Simulation summary

According to r2SCAN+rVV10, RbKHgZnAs$_{2}$ (P3m1) has an avg. Bader charge (Rb) of 0.76 e, an avg. Bader charge (K) of 0.78 e, an avg. Bader charge (Hg) of -0.14 e, an avg. Bader charge (Zn) of 0.36 e and an avg. Bader charge (As) of -0.88 e.

According to HSE06, a (11$\bar{2}$0)-oriented Na$_{2}$ThP$_{2}$ surface (P$\bar{3}$m1) (10.9 Å film) has a calculated electronic band gap of 1.6 eV.

According to r2SCAN, MoPt2-type VPt$_{2}$ has a principal component of the electric field gradient at the vanadium site of 3.01 ×10²¹ V/m², an EFG asymmetry parameter η at the V site of 0.53, an absolute value of eQV_zz/h at the vanadium nucleus of 3.79 MHz and a highest pure quadrupole resonance frequency of vanadium of 0.787 MHz.

According to r2SCAN+U, Mo$_{3}$O$_{4}$ (I4$_{1}$/amd) has a maximum altermagnetic splitting ΔE$_{max}$ of 0.31 eV and an average altermagnetic (AM) splitting of opposite-spin bands of 0.051 eV.

At the r2SCAN+U level, K$_{4}$Fe$_{2}$O$_{5}$ (P2$_{1}$/c) shows an electron effective mass along the c axis of 6.9 m_e.

At the r2SCAN level, MnNi5Rh2 (Pbam) shows an avg. Bader charge (Mn) of 0.77 e, an avg. Bader charge (Ni) of 0.03 e and an avg. Bader charge (Rh) of -0.47 e.

At the r2SCANh level, zircon-type tantalum borate shows a calculated electronic band gap of 5.0 eV.

At the r2SCAN+rVV10 level, a film of rhombohedral As(0001) on hexagonal WS$_{2}$(0001) shows a minimum atom–atom distance between film and substrate of 3.54 Å and an interface dipole Δ of -0.0620 eV.

According to r2SCAN, KTaV$_{2}$O$_{8}$ (Pnma) has an elastic constant C$_{11}$ of 25.5 GPa, an elastic constant C$_{12}$ of 18.2 GPa, an elastic constant C$_{13}$ of 8.6 GPa, an elastic constant C$_{22}$ of 136 GPa, an elastic constant C$_{23}$ of 14.8 GPa and an elastic constant C$_{33}$ of 54.5 GPa.

At the r2SCAN+rVV10 shifted to the HSE06 gap level, N$_{2}$S$_{4}$O$_{2}$ (P$\bar{1}$) shows a photon energy hν at the 1 per micron onset of direct absorption of 3.29 eV, a calculated optical absorption onset relative to E$_{g}$ of 0.42 eV, a photon energy hν at the 10 per micron onset of direct absorption of 3.40 eV, an absorption coefficient at 589 nm from direct transitions of 0.00 per μm and an ideal solar cell efficiency η (thickness L = 0.5 μm, direct absorption) of 2.0 %.

At the r2SCAN level, Y6RhO12 (R-3) (at 600 K) shows a cubic-to-harmonic force ratio in percent at classical thermal displacements of 21, a four-phonon percentage of the total scattering rate of heat-carrying phonons of 15 and a percentage of lattice thermal conductivity from wave-like tunnelling of 30.

At the r2SCAN level, the In(3d) photoemission peak of In$_{7}$GaP$_{8}$ (F$\bar{4}$3m) (reference: indium, in space group 139) shows a binding energy E$_{B}$ (E$_{VBM}$ = 0) of 443.81 eV, a core-level shift of -0.09 eV, an initial-state contribution to the core-level shift of -0.72 eV and a screening contribution to ΔE$_{B}$ of 0.62 eV.

According to r2SCAN, YIr$_{4}$Ge$_{6}$ (I$\bar{4}$2m) has a N(E$_{F}$) of 0.21 per eV per atom.

At the PBEsol level, CdAlAsS (R3m) shows a θ$_{D}$^el of 295.1 K.

At the LDA (VWN) level, Fe$_{6}$SnGe (P4/mmm) shows a total magnetic moment per atom of 1.6 Bohr magnetons per atom.

At the vdW-DF2 level, nickel oxide (I4/m) (on the lattice of SnO) shows a total magnetic moment per atom of 0.7 Bohr magnetons per atom.

At the PBEsol level, GaAl$_{3}$N$_{4}$ (C2/m) (at 8 GPa) (remark: without LO-TO splitting) shows an ω$_{max}$(Γ) of 745 cm^-1.

At the MS-B86bl level, NbPt$_{2}$Al (P4/mmm) shows an average DOS within approximately ±0.2 eV of the Fermi level of 0.641 states/eV per atom and an average v$_{F}$ of 4.226 10⁵ m/s.

According to r2SCAN+rVV10, Rb$_{3}$NaAg$_{2}$Sb$_{2}$ (Pm) has a hole effective mass at 7° from the normal to the ab plane of 1.6 m_e, an effective mass of holes in the b direction of 3.0 m_e and a hole effective mass at 7 degrees from the crystallographic a direction of 6.1 m_e.

According to r2SCAN, Zr$_{5}$C$_{4}$N (R$\bar{3}$m) has a mean imaginary part of the interband dielectric function from 800 to 2500 nm of 12.

According to r2SCAN, dilute-limit Si incorporation in Ti$_{2}$AlO (P6$_{3}$/mmc) (remark: it replaces Al; with a chemical potential of -0.72 eV for the replaced atom) has an enthalpy of solution from the pure element of -1.05 eV.

At the r2SCAN+rVV10 level, gold(II) sulfate (Pbca) shows a m$_{e}$* of 20.00 m_e.

At the r2SCAN level, Ag$_{2}$Zn$_{3}$ (Immm) shows a real part of the dielectric constant at a wavelength of 633 nm of -22 and a dielectric loss factor ε″ at 633 nm wavelength of 13.

At the r2SCAN+U level, SrCrP$_{2}$O$_{7}$ (P2$_{1}$/c) (at 600 K) shows a phonon frequency below which 50% of the heat is carried for a grain size of 100 nm of 61 cm^-1 and a phonon frequency below which 90% of the heat is carried for a grain size of 100 nm of 256 cm^-1.